Calculated properties

Task: estimate the r²SCAN result for amorphous Si0.66La0.24Sr0.1O1.78 (remark: a learned potential made the glass).
Answer: ε(0) 8.933

Task: estimate the r²SCAN result for monoclinic ordered BeSiAs1.5P0.5 (C2) (remark: signs depend on the cell's orientation).
Answer: r41^el 0.78 pm/V, r61^el -0.92 pm/V, r12^el -0.90 pm/V, r63^el 0.76 pm/V, r52^el 0.76 pm/V and r43^el 0.75 pm/V